{"formula": "Sr9Ni7O21", "sg": "P1", "xc": "HSE06", "maximum absolute site-projected moment within Ni spheres [μB]": 1.69}
{"formula": "Na3BS3", "sg": "C2/c", "case": "n-type conduction", "xc": "HSE06 with spin–orbit coupling", "highest power factor normalised by the relaxation time at 300 K [×10¹⁰ W/(m K² s)]": 13, "highest power factor normalised by the relaxation time at 600 K [×10¹⁰ W/(m K² s)]": 29, "highest power factor normalised by the relaxation time at 900 K [×10¹⁰ W/(m K² s)]": 37}
{"formula": "Fe4HfSi3", "sg": "P4/mmm", "case": "-3% biaxial strain in the (001) plane", "xc": "PBEsol", "calculated Eg [eV]": 0.00}
{"formula": "B3N2P", "sg": "I-4m2", "xc": "GFN1-xTB (tight binding)", "polycrystalline shear modulus in the Voigt-Reuss-Hill approximation [GPa]": 231.2, "Young's modulus E in the Hill approximation [GPa]": 542.6, "elastic stiffness c11 [GPa]": 621.2, "elastic stiffness c12 [GPa]": 54.80, "elastic stiffness c13 [GPa]": 151.4}